orthorhombic BaO₂Zn in Pna2₁, orthorhombic by DFT (r2SCAN) -> NLO coefficient d_powder 4.44 pm/V, maximum SHG coefficient d for parallel pump and harmonic polarizations 6.63 pm/V, Miller's delta 0.182 pm/V
orthorhombic Hf₄N₂Ni in Cmcm, orthorhombic by DFT (r2SCAN) -> interband contribution to ε_2 at 3 eV 13, interband contribution to ε_2 at 5 eV 7.5
TaNbGe4 in C2/m by DFT (PBEsol) -> DOS near E_F (about ±0.2 eV) 0.284 states/eV per atom, G_Hill 126.4 GPa, VRH Young's modulus 299.9 GPa, Poisson's ratio (Voigt–Reuss–Hill average) 0.186, longitudinal sound speed in the polycrystalline material 5.780 km/s, transverse wave speed c_T in a polycrystalline solid 3.590 km/s
CsCl-type CuZr, ε = +4.5% along [111], all other strain components zero by DFT (PBEsol) -> mean NN distance 2.809 Å, shortest bond length from Cu to its first coordination sphere 2.809 Å, distance from Cu to its farthest first-shell neighbor 2.920 Å